Task: estimate the HSE06 result for Si on Hf's site next to Ti on Hf's site in monoclinic HfO2 in P21/c (remark: Si_Hf–Ti_Hf(-4) may not be converged).
Answer: net spin moment (charge -4) 2 μB

Task: estimate the HSE06 result for F<sub>i</sub>-As<sub>Si</sub> in 4H-silicon carbide.
Answer: net spin moment (charge +2) 0 μB and net spin moment (charge 0) 0 μB

Task: estimate the HSE06 result for Sn vacancy in alpha-SnO in P4/nmm.
Answer: net spin moment (charge -2) 0 μB

Q: What does HSE06 give for F<sub>O</sub>-As<sub>Si</sub> in α-quartz silicon dioxide?
A: The net spin moment (charge +2) is 0 μB, the net spin moment (charge 0) is 0 μB and the net spin moment (charge -2) is 0 μB.

Q: What does HSE06 give for V<sub>Si</sub>-C<sub>Si</sub> in zinc-blende SiGe (atomically ordered alloy) (remark: C_Si–v_Si can rearrange into a lower defect; another spin is within 0.1 eV)?
A: The net spin moment (charge -1) is 1 μB.

Task: estimate the HSE06 result for As<sub>Ga</sub>-As<sub>Ga</sub> in GaAs (gallium(III) arsenide).
Answer: net spin moment (charge +3) 1 μB and net spin moment (charge +2) 0 μB

Task: estimate the HSE06 result for V<sub>Zn</sub>-N<sub>Se</sub> in ZnSe (zinc(II) selenide) (remark: N_Se–v_Zn can rearrange into a lower defect).
Answer: net spin moment (charge -2) 1 μB and net spin moment (charge -3) 0 μB

Q: What does HSE06 give for V<sub>Si</sub>-V<sub>O</sub> in sinoite (disilicon dinitride oxide) (remark: another spin is within 0.1 eV)?
A: The net spin moment (charge 0) is 2 μB.